Simulation summary

| crystal | symmetry | system | theory | remark | linear specific heat coefficient γ [mJ/(mol K²)] |
|---|---|---|---|---|---|
| NbMo3 | Immm | - | PBEsol+DMFT | - | 5.052 |
| Zr3MoSi2 | Fmm2 | - | PBEsol+DMFT | - | 9.750 |
| CoWMo6 | C2/m, #12 | - | PBEsol+DMFT | not the ground state | 36.176 |
| IrCo2AgAl4 | R-3m, #166 | - | PBEsol+DMFT | - | 20.472 |
| YNi4Sb2 (001) | P4_2/mnm, #136 | film 10.0 angstroms in thickness | PBEsol+DMFT | - | 30.079 |
| Co3Ir4 | I4/mmm, #139 | - | PBEsol+DMFT | - | 49.630 |
| PtPd2Au | P4/mmm, #123 | under biaxial strain of +1% in the (001) plane | PBEsol+DMFT | - | 16.588 |
| HfTiIr4Zn2 | P4/mmm, #123 | - | PBEsol+DMFT | - | 1.880 |
| B27 titanium monosilicide (TiSi) | - | - | PBEsol+DMFT | - | 1.334 |
| Rh2NiGe | Fm-3m | - | PBEsol+DMFT | - | 31.508 |
| ZnNb2Se6 | C2/m, #12 | - | PBEsol+DMFT | - | 4.338 |
| TiCoIrAl | Pmmm, #47 | - | PBEsol+DMFT | - | 14.096 |
| Pd3NiZn2 | P4/mmm, #123 | - | PBEsol+DMFT | - | 21.942 |
| Pd3Ga | P6_3/mmc, #194 | - | PBEsol+DMFT | - | 3.120 |
| Hf3Pt2NiAl3 | P-62m, #189 | - | PBEsol+DMFT | - | 4.968 |
| Pt7Co | Fm-3m | on the lattice of Ru7Co | PBEsol+DMFT | - | 76.616 |